First-principles data

hexagonal Ba2CuTe3 (P-6) by SevenNet-0 (machine-learned potential) -> unit cell volume 287.7 Å³, number of atoms in the cell 6
tetragonal SrCaHfTiO6 (I-4) by DFT-PBEsol -> unit cell volume (20 atoms) 244.7 Å³, volume per atom 12.24 Å³
tetragonal CuScO2 (P4/mmm) by MACE-MPA-0 (machine-learned potential) -> unit cell volume (Z = 1) 42.46 Å³, volume per atom 10.62 Å³
tetragonal Ga2Al3As5 (I-4m2) by r2SCAN+D3(BJ) -> unit cell volume (20 atoms) 450.4 Å³
orthorhombic Zn3CdS3Se (Amm2) by MACE-MPA-0 (machine-learned potential) -> unit cell volume (16 atoms) 359.9 Å³
monoclinic C22H18O8Zn (C2) by r2SCAN+rVV10 -> unit cell volume (Z = 2) 969.2 Å³
vulcanite CuTe (Pmmn) by r2SCAN+D3(BJ) -> unit cell volume (4 atoms) 89.89 Å³
In5Te3 (Cmcm) by r2SCAN+rVV10 -> unit cell volume 946.6 Å³, number of formula units Z 4
tetragonal Nb7Ti (I4/mmm) by DFT-PBEsol -> unit cell volume 277.9 Å³, number of atoms in the cell 16
trigonal Cu2Al3 (P-3m1) by DFT-r2SCAN -> unit cell volume (5 atoms) 72.70 Å³
orthorhombic TiTaF7 (Fmmm) by r2SCAN+U+rVV10 -> unit cell volume (Z = 8) 1124 Å³
chalcopyrite ZnSiN2 by DFT-HSE06 -> unit cell volume (Z = 4) 164.2 Å³, volume per atom 10.26 Å³
trigonal MgZnO2 (P3m1) by MACE-MPA-0 (machine-learned potential) -> unit cell volume 49.04 Å³, number of formula units Z 1, volume per atom 12.26 Å³
tetragonal CuAl6 (I4/mmm) by SevenNet-l3i5 (machine-learned potential) -> unit cell volume 218.7 Å³, number of formula units Z 2
tetragonal Hf2PtNiGe2 (P-4m2) by DFT-PBE -> unit cell volume (Z = 1) 109.2 Å³
L12 ScPt3 (Pm-3m) by optB88-vdW -> unit cell volume (Z = 1) 64.36 Å³